Crystal, Symmetry, Method, Perceptual lightness L*, CIE 1976 a* coordinate, CIELAB b*, C*ab
CaIrSn, P4/nmm, r²SCAN+rVV10, 73, 1, 7, 7
MgZn13, "Fm-3c, No. 226", DFT-r2SCAN, 91, -2, 1, 2
CsCl-type GdAl, -, DFT-r2SCAN, 82, 1, 0.00, 1
BaCePt2As2, P-3m1, DFT-r2SCAN, 69, 0.00, 8, 8
LaGaSn2, P4/mmm, DFT-r2SCAN, 87, 2, 3, 4
Cu3AlSe4, "I-42m, No. 121", DFT-r2SCAN, 30, 7, -9, 12
AgNi5Te8, "F-43m, No. 216", DFT-r2SCAN, 77, 4, 4, 5
Mg8Cu2Au, "C2/m, No. 12", DFT-r2SCAN, 92, 2, 1, 2